{"compound": "CaBi2Te4", "space_group": "R-3m", "system": "bromine at the tellurium position", "method": "the study of a defect in HSE06 (with r²SCAN+rVV10's lattice and size correction)", "defect acceptor charge transition level (CTL) relative to E_V from the HSE06 hybrid functional [eV]": 1.19, "deepest defect level from the nearest band edge (HSE06) [eV]": 0.05, "ionisation energy of the Br donor (E_CBM − E_D) from HSE06 [eV]": 0.05}